Computed values

Pt₃Cd₇ (#44); r2SCAN; cell volume V 1771 Å³; number of formula units Z 8
In₃TeSe₃ (#148); r2SCAN+rVV10; unit cell volume (hexagonal axes, Z = 6) 1242 Å³; volume per atom 29.56 Å³
Sn₆AlGaN₂ (#38); r2SCAN; unit-cell volume (20 atoms) 410.5 Å³; volume per atom 20.52 Å³
CaAuAs (P63/mmc); r2SCAN; cell volume V (6 atoms) 134.3 Å³